Simulation summary

formula; symmetry; theory; result
O9 P3 Tl1; Cc, no. 9; r²SCAN; "electrons per atom (filled shells, Tl 6s) 0.7; band centre from the valence band top (filled shells, Tl 6s) -6.38 eV; electrons per atom (filled shells, Tl 6p) 0.7; band centre from the valence band top (filled shells, Tl 6p) -4.45 eV; electrons per atom (filled shells, P 3p) 1.1; band centre from the valence band top (filled shells, P 3p) -5.70 eV"
InTiWN2; Amm2; r²SCAN; "density 9.01 g/cm³; cohesive energy 5.83 eV/atom; states at Fermi level 0.36 per eV per atom"
Ir1 Pt1 Zr4; P4/mcc, no. 124; r²SCAN; "width of hyperbolic range 0.00 eV; mean interband ε2 from 800 to 2500 nm 54"
Ru2 V1 Zn1; Fm-3m, no. 225; r²SCAN; "unscreened plasma energy of free electrons 4.89 eV; lowest plasmon 10.58 eV; sunlight absorbed by an opaque piece 37 %; daylight through a 10 nm film 6 %; mean interband ε2 from 800 to 2500 nm 14"